First-principles data

niggliite (SnPt) by r²SCAN => median phonon energy weighted by contribution to the resistivity at 77 K 8.4 meV
CuLuEuS3 (Cmcm) by r²SCAN => magnetization M 1.17 Bohr magnetons per atom
SnCdPbTe3 (100) surface (Imm2), 8.8 Å film by r²SCAN => surface electron affinity χ 4.27 eV
pyrite-type RuS2 (Pa-3) by HSE => calculated direct band gap 2.12 eV; vs measured: smallest direct gap = 1.85 eV
AlVZr (P4mm) by r²SCAN => plasma frequency 2.75 eV, root-mean-square Fermi velocity 2.93 ×10⁵ m/s, resistivity–mean free path product (ρλ) 20.5 ×10⁻¹⁶ Ω m², lowest free-carrier plasma energy 1.63 eV, Drude plasma energy (maximum over directions) 3.16 eV, ρ0λ along the best axis 16.0 ×10⁻¹⁶ Ω m²
TiPbGeO5 (C2/c) by GGA-PBEsol => calculated Eg (direct) 1.852 eV
YAs on CdTe(001) by r²SCAN with HSE06 band edges (remark: this method failed a lab check: a barrier's change between two contacts on one III–V crystal; this method failed a lab check: a barrier's change between two nitrides or other such compounds on Si or Ge) => Schottky barrier Φn 0.63 eV, Schottky barrier Φp 0.61 eV
Ag2PdLa (Cmcm) by r²SCAN (remark: metallic, and in good metals electrons carry most of the heat) => electronic contribution to the thermal conductivity at room temperature (Wiedemann–Franz law) 29 W/(m·K), ratio of bulk to shear moduli (K/G) 3.83, longitudinal speed of sound 3.63 km/s, vt 1.60 km/s, Debye velocity 1.80 km/s, Debye temperature (ΘD) 193 K, minimal lattice thermal conductivity (k_min) 0.49 W/(m·K)